Calculated properties

Q: What does r2SCAN meta-GGA give for InNb4S8 (F-43m)?
A: The N(EF) is 0.54 per eV per atom.

Task: estimate the r2SCAN meta-GGA result for YbAuCd (Pnma).
Answer: N(EF) 0.72 per eV per atom

Task: estimate the r2SCAN meta-GGA result for ordered ScGa1.5Al1.5 (Pmmm, no. 47).
Answer: N(EF) 0.32 per eV per atom

Q: What does r2SCAN meta-GGA give for PdRh5Ta6 (Immm, no. 71)?
A: The N(EF) is 0.69 per eV per atom.

Q: What does r2SCAN meta-GGA give for Mg5ZrAu6 (Immm)?
A: The N(EF) is 0.38 per eV per atom.

Q: What does r2SCAN meta-GGA give for AlIr2Mg4Si (P-6m2, no. 187)?
A: The N(EF) is 0.40 per eV per atom.

Task: estimate the r2SCAN meta-GGA result for Sr3LaAl3TaO12 (Amm2).
Answer: N(EF) 0.26 per eV per atom

Q: What does r2SCAN meta-GGA give for Ga9Co2Sc3 (Immm, no. 71)?
A: The N(EF) is 0.19 per eV per atom.

Q: What does r2SCAN meta-GGA give for IrCo4 (I4/m, no. 87)?
A: The N(EF) is 0.72 per eV per atom.

Task: estimate the r2SCAN meta-GGA result for Al2AuPt9 (P4/mmm, no. 123).
Answer: N(EF) 0.88 per eV per atom

Q: What does r2SCAN meta-GGA give for Ba8Ag2In3 (Cmmm)?
A: The N(EF) is 0.90 per eV per atom.

Task: estimate the r2SCAN meta-GGA result for SnRh2Sr (P63/mmc, no. 194).
Answer: N(EF) 0.34 per eV per atom